Simulation summary

According to r2SCAN, tetragonal La4 O1 Pt2 in I4/mmm, #139 has a mean Bader charge (La) of 1.44 e, a mean Bader charge (Pt) of -2.16 e and a mean Bader charge (O) of -1.43 e.

According to r2SCAN, Sc2SbN in P4/nmm has a mean Bader charge (Sc) of 1.74 e, a mean Bader charge (Sb) of -1.60 e and a mean Bader charge (N) of -1.87 e.

According to r2SCAN, tetragonal Ni1 Ti2 Zn2 in P4/nmm, #129 has a mean Bader charge (Ti) of 0.97 e, a mean Bader charge (Ni) of -0.88 e and a mean Bader charge (Zn) of -0.48 e.

At the r2SCAN level, YGe2TaO8 in I-4m2 shows a mean Bader charge (Y) of 2.30 e, a mean Bader charge (Ge) of 2.46 e, a mean Bader charge (Ta) of 3.11 e and a mean Bader charge (O) of -1.29 e.

According to r2SCAN, monoclinic O6 Os1 Pb2 Sr1 in P21/c, #14 has a mean Bader charge (Sr) of 1.63 e, a mean Bader charge (Pb) of 1.40 e, a mean Bader charge (Os) of 2.51 e and a mean Bader charge (O) of -1.16 e.

At the r2SCAN level, Pt9InSn2 in P4/mmm shows a mean Bader charge (Pt) of -0.40 e, a mean Bader charge (In) of 1.13 e and a mean Bader charge (Sn) of 1.25 e.

According to r2SCAN, tetragonal Cr2 Mo1 N1 Pt1 in P4/mmm, #123 has a mean Bader charge (Mo) of 1.09 e, a mean Bader charge (Cr) of 1.06 e, a mean Bader charge (Pt) of -1.53 e and a mean Bader charge (N) of -1.69 e.

According to r2SCAN, orthorhombic Cu5 S4 Y1 in Immm, #71 has a mean Bader charge (Y) of 1.93 e, a mean Bader charge (Cu) of 0.49 e and a mean Bader charge (S) of -1.09 e.

At the r2SCAN level, monoclinic Cu1 Er1 O8 W2 in P2/c, #13 shows a mean Bader charge (Er) of 2.29 e, a mean Bader charge (Cu) of 0.96 e, a mean Bader charge (W) of 3.05 e and a mean Bader charge (O) of -1.17 e.

According to r²SCAN+rVV10, monoclinic Hg2 Mg1 Rb2 Se4 in C2/m, #12 has a mean Bader charge (Rb) of 0.80 e, a mean Bader charge (Mg) of 1.67 e, a mean Bader charge (Hg) of 0.32 e and a mean Bader charge (Se) of -0.98 e.

According to r2SCAN, tetragonal Fe1 Nb2 Ni1 Sn2 in I-42d, #122 has a mean Bader charge (Nb) of 1.09 e, a mean Bader charge (Fe) of -0.88 e, a mean Bader charge (Ni) of -1.03 e and a mean Bader charge (Sn) of -0.14 e.

At the r2SCAN level, tetragonal Pd6 Sn1 Ti1 in P4/mmm, #123 shows a mean Bader charge (Ti) of 1.60 e, a mean Bader charge (Pd) of -0.41 e and a mean Bader charge (Sn) of 0.83 e.

According to r²SCAN+rVV10, Tl3PbCl5 in P41 has a mean Bader charge (Tl) of 0.74 e, a mean Bader charge (Pb) of 1.33 e and a mean Bader charge (Cl) of -0.71 e.

According to r2SCAN, monoclinic Ba2 Pt2 Sr1 in C2/m, #12 has a mean Bader charge (Ba) of 1.04 e, a mean Bader charge (Sr) of 1.19 e and a mean Bader charge (Pt) of -1.64 e.

According to r²SCAN+U, triclinic Cu1 Dy2 Ge4 O12 in P-1, #2 has a mean Bader charge (Dy) of 2.27 e, a mean Bader charge (Cu) of 1.29 e, a mean Bader charge (Ge) of 2.49 e and a mean Bader charge (O) of -1.32 e.

At the r²SCAN+U level, Li3Fe2Cl8 in C2/m shows a mean Bader charge (Li) of 0.92 e, a mean Bader charge (Fe) of 1.51 e and a mean Bader charge (Cl) of -0.72 e.

At the r²SCAN+rVV10 level, monoclinic Br1 I1 O1 Tl4 in P21/m, #11 shows a mean Bader charge (Tl) of 0.61 e, a mean Bader charge (O) of -1.17 e, a mean Bader charge (I) of -0.59 e and a mean Bader charge (Br) of -0.68 e.

At the r2SCAN level, cubic Ni5 Sc1 in F-43m, #216 shows a mean Bader charge (Sc) of 1.60 e and a mean Bader charge (Ni) of -0.32 e.

According to r2SCAN, Ba2YTaO6 in C2/m has a mean Bader charge (Ba) of 1.58 e, a mean Bader charge (Y) of 2.21 e, a mean Bader charge (Ta) of 3.00 e and a mean Bader charge (O) of -1.40 e.

At the r²SCAN+U level, rhombohedral Bi1 Ni1 O3 in R-3, #148 shows a mean Bader charge (Bi) of 2.11 e, a mean Bader charge (Ni) of 1.36 e and a mean Bader charge (O) of -1.15 e.

According to r2SCAN, La2Ni2Sb in P4/mbm has a mean Bader charge (La) of 1.31 e, a mean Bader charge (Ni) of -0.78 e and a mean Bader charge (Sb) of -1.06 e.

At the r2SCAN level, tetragonal Cd1 Ga1 Rh2 in P4/mmm, #123 shows a mean Bader charge (Rh) of -0.53 e, a mean Bader charge (Cd) of 0.38 e and a mean Bader charge (Ga) of 0.67 e.

According to r2SCAN, ZrRu5Ga4 in P4/mmm has a mean Bader charge (Zr) of 1.55 e, a mean Bader charge (Ru) of -0.71 e and a mean Bader charge (Ga) of 0.51 e.

According to r²SCAN+U, Cs2Rb3PuO6 in C2/m has a mean Bader charge (Cs) of 0.83 e, a mean Bader charge (Rb) of 0.84 e, a mean Bader charge (Pu) of 2.70 e and a mean Bader charge (O) of -1.14 e.